crystal	symmetry	case	method	remark	result
A-La₂O₃	-	N_O-Ge_La pair	PBE0	-	ε(3+/2+) − Ev 2.18 eV; ε(2+/0) − Ev 2.45 eV
Zn4TeSe3	P-43m	Li on Zn's site	HSE06	further charges may be stable	ε(0/-) − Ev 0.10 eV; Ec − ε(0/-) 2.03 eV
stannite Cu₂CdSnSe₄	I-42m, no. 121	Cu_Cd center	r²SCAN with HSE06 band edges	-	ε(0/-) − Ev 0.04 eV; Ec − ε(0/-) 0.57 eV
ferroelectric BaAl₂O₄	-	Baᵢ center	r²SCAN with HSE06 band edges	further charges may be stable	ε(2+/+) − Ev 5.12 eV; Ec − ε(2+/+) 0.68 eV
BiSbTe₃	R3m, no. 160	substitutional vanadium impurity at the Sb site	r²SCAN+rVV10 with HSE06 band edges	-	ε(0/-) − Ev 0.07 eV; Ec − ε(0/-) 0.57 eV
non-crystalline Al₂O₃	-	In_Al center, site-averaged	HSE06	this method failed its lab check; a learned potential made the glass; the carrier often lies away from the defect	ε(+/0) − Ev 0.63 eV; Ec − ε(+/0) 4.83 eV
amorphous La2Hf2O7	-	Ti on Hf's site, mean over sites	HSE06	this method failed its lab check; a learned potential made the glass; the carrier often lies away from the defect	ε(-/2-) − Ev 4.83 eV; Ec − ε(-/2-) 0.50 eV
YCuSe₂	C2/m, no. 12	Ni_Cu center	HSE06	-	ε(+/0) − Ev 0.22 eV; Ec − ε(+/0) 1.74 eV; ε(0/-) − Ev 1.71 eV; Ec − ε(0/-) 0.26 eV
BeCdGe₂P₄	I-4, no. 82	v_Ge center, Wyck. 2b, frac. coords. 0 0 0.5	HSE06	further charges may be stable	ε(2+/0) − Ev 0.10 eV; Ec − ε(2+/0) 1.61 eV
Sr₃ScP₃	P2₁/c, no. 14	Scᵢ center	HSE06	further charges may be stable	ε(3+/2+) − Ev 1.34 eV; Ec − ε(3+/2+) 1.01 eV; ε(2+/+) − Ev 1.92 eV
AgIn₂PSe₂	I-4m2, no. 119	Se_P center	HSE06	-	ε(+/0) − Ev 0.85 eV; Ec − ε(+/0) 0.01 eV
BeGeN2	Pna21	Cr on Ge's site	r²SCAN with HSE06 band edges	-	ε(2+/+) − Ev 0.56 eV; Ec − ε(2+/+) 4.46 eV; ε(+/0) − Ev 1.22 eV; Ec − ε(+/0) 3.81 eV; ε(0/-) − Ev 3.43 eV; Ec − ε(0/-) 1.60 eV
La6WO12	R-3	interstitial W	HSE06	further charges may be stable	ε(3+/2+) − Ev 3.22 eV; Ec − ε(3+/2+) 1.35 eV; ε(2+/+) − Ev 3.80 eV; Ec − ε(2+/+) 0.77 eV; ε(+/0) − Ev 4.18 eV
non-crystalline TeO₂	-	v_O center, site-averaged	r2SCAN	the same calculation in HSE06 failed its lab check; a learned potential made the glass	ε(2+/+) − Ev 1.96 eV; ε(+/0) − Ev 1.13 eV; ε(0/-) − Ev 2.41 eV; ε(-/2-) − Ev 1.64 eV; ε(2+/0) − Ev 1.55 eV; ε(0/2-) − Ev 2.03 eV
CaGa₂P₂	P6₃/mmc, no. 194	Ge_P center	r²SCAN with HSE06 band edges	-	ε(0/-) − Ev 0.01 eV; Ec − ε(0/-) 0.75 eV
baddeleyite (ZrO₂)	-	Ti_Zr-N_O pair	HSE06	-	ε(-/2-) − Ev 4.09 eV; Ec − ε(-/2-) 1.11 eV